Calculated properties

| Crystal | Symmetry | Method | Result |
|---|---|---|---|
| MgSe3SiTeTl2 | Cm | AM05 | unit cell volume 451.8 Å³; number of atoms in the cell 16 |
| K3NaO6Se2 | P-3 | GGA-PBEsol | volume of the conventional unit cell 204.9 Å³; number of formula units Z 1; volume per atom 17.07 Å³ |
| As4Zr3 | I-43d | r²SCAN | volume of the unit cell (28 atoms) 544.8 Å³ |
| BaRh3Si6 | Cmcm | r²SCAN | volume of the conventional unit cell (Z = 4) 700.0 Å³ |
| Ru4PdSi5 | P4/mmm | r²SCAN | conventional cell volume 126.8 Å³; number of atoms in the cell 10 |
| Bi8CoO32V7 | P1 | r²SCAN | cell volume (48 atoms) 637.9 Å³; volume per atom 13.29 Å³ |
| Ba3Se7Th | Imm2 | vdW-DF-cx | volume of the unit cell (Z = 2) 677.2 Å³ |
| ClCs4F2I | P4/mnc | SevenNet-l3i5 (machine-learned potential) | unit cell volume 627.9 Å³; number of formula units Z 2 |
| MgMn2Zn3Se6 | P-62m | r²SCAN | cell volume V 281.1 Å³; number of formula units Z 1 |
| vanadium pentoxide | Pnma | r²SCAN | cell volume V 360.1 Å³; number of formula units Z 4 |
| copper(I) hexafluoroarsenate | Fm-3m | r²SCAN | cell volume 471.0 Å³; number of formula units Z 4 |
| Na2PdC2 | P-3m1 | GGA-PBEsol | conventional cell volume (5 atoms) 89.16 Å³ |
| Co2MnNi | P4mm | GGA-PBE | unit cell volume 43.68 Å³; number of formula units Z 1 |
| CaF6MgRb2 | P4/mbm | r²SCAN | cell volume 308.0 Å³; number of formula units Z 2; volume per atom 15.40 Å³ |
| Cl12In5Ti2 | C2/m | r²SCAN+U+rVV10 | unit cell volume 997.5 Å³; number of atoms in the cell 38 |
| chalcopyrite magnesium silicon phosphide | - | r²SCANh | unit cell volume 332.5 Å³; number of formula units Z 4 |
| AlNb | P-6m2 | rSCAN | unit cell volume 34.38 Å³; number of atoms in the cell 2 |
| cubic BaO3V | - | r²SCAN | volume of the conventional unit cell 60.95 Å³; number of formula units Z 1 |
| Ga3NAs2 | Imm2 | r²SCAN | cell volume V (Z = 2) 220.2 Å³ |
| BiBr6Tb | C2 | r²SCAN+rVV10 | conventional cell volume 559.0 Å³; number of atoms in the cell 16 |
| H5Na3O16S4 | P1 | r²SCAN | conventional cell volume (28 atoms) 318.6 Å³ |
| AlInN4Sb2 | P-4m2 | GGA-PBEsol | unit-cell volume (8 atoms) 123.0 Å³ |
| AlIn4Mg3Sr2 | P-4m2 | r²SCAN | unit-cell volume (Z = 1) 270.2 Å³; volume per atom 27.02 Å³ |
| HfCo3B | Pm-3m | MACE-MPA-0 (machine-learned potential) | cell volume V (5 atoms) 57.38 Å³; volume per atom 11.47 Å³ |